We ran DFT (LDA) on Z-phase CrNbN and found that its conventional cell volume (6 atoms) is 64.08 Å³.

We ran DFT (PBE) on Er2TbFe (No. 62) and found that its unit cell volume (Z = 4) is 397.8 Å³ and its volume per atom is 24.86 Å³.

When pyrite-type MgTe2 (No. 205) is calculated with CHGNet 0.3.0 (machine-learned potential), the unit cell volume (12 atoms) is 362.0 Å³ and the volume per atom is 30.17 Å³.

When SnGeSi2O8 (No. 71) is calculated with rigid-ion Morse (force field), the volume of the unit cell is 227.5 Å³ and the number of formula units Z is 2.

We ran PBE+D3(BJ) on CuCl (No. 138) and found that its volume of the unit cell is 168.7 Å³ and its number of atoms in the cell is 8.

When chalcopyrite CdGeAs2 is calculated with DFT (PBEsol), the unit cell volume (Z = 4) is 399.8 Å³.

We ran DFT (PBEsol) on PdHg2Zn2 (R-3m) and found that its volume of the conventional unit cell (hexagonal axes, Z = 3) is 251.2 Å³.

When anatase HfO2 is calculated with DFT (r2SCAN), the unit cell volume (12 atoms) is 168.1 Å³.

When ScLaPt2Al2 (No. 164) is calculated with DFT (PBEsol), the unit cell volume is 118.1 Å³ and the number of atoms in the cell is 6.

When CaInICl2 (No. 36) is calculated with vdW-DF-cx, the unit cell volume (Z = 4) is 625.9 Å³.

When CaZnSiGeN4 (I-4) is calculated with MACE-MPA-0 (machine-learned potential), the unit cell volume (16 atoms) is 195.1 Å³.

When TaMo5 (No. 65) is calculated with MACE-MPA-0 (machine-learned potential), the unit-cell volume (Z = 2) is 192.9 Å³ and the volume per atom is 16.07 Å³.

We ran DFT (r2SCAN) on Pd8Zn2As (No. 71) and found that its volume of the unit cell (Z = 2) is 332.2 Å³ and its volume per atom is 15.10 Å³.

We ran DFT (r2SCAN) on La2Pd4CuGa3 (P-4m2) and found that its volume of the unit cell (10 atoms) is 193.2 Å³ and its volume per atom is 19.32 Å³.

When Mn2Co2V2O9 (No. 165) is calculated with PBE+U, the volume of the unit cell (30 atoms) is 323.4 Å³ and the volume per atom is 10.78 Å³.

When TaRuCoAl (No. 99) is calculated with DFT (PBE), the unit cell volume is 56.48 Å³, the number of atoms in the cell is 4 and the volume per atom is 14.12 Å³.

We ran optB86b-vdW on CaZn2PI3 (Pm) and found that its unit-cell volume is 224.6 Å³ and its number of formula units Z is 1.

We ran DFT (LDA) on CrB-type SrSi and found that its unit cell volume (Z = 4) is 208.3 Å³ and its volume per atom is 26.04 Å³.

We ran DFT (r2SCAN) on Mg4Pd5Au4 (No. 87) and found that its unit cell volume (Z = 2) is 420.2 Å³.

When TiZn2 (Fd-3m) is calculated with DFT (LDA), the unit-cell volume is 334.2 Å³ and the number of atoms in the cell is 24.

When Sr2Pd3AuSnGe3 (Cm) is calculated with DFT (PBEsol), the volume of the unit cell (40 atoms) is 821.5 Å³.

When ScPt3Al2 (No. 123) is calculated with DFT (LDA), the unit cell volume (Z = 1) is 89.92 Å³.

We ran r2SCAN+rVV10 on Cs6H5Br (No. 12) and found that its unit cell volume is 822.7 Å³ and its number of atoms in the cell is 24.

We ran MACE-MPA-0 (machine-learned potential) on Sr2MnReO6 (No. 225) and found that its cell volume V (40 atoms) is 539.2 Å³ and its volume per atom is 13.48 Å³.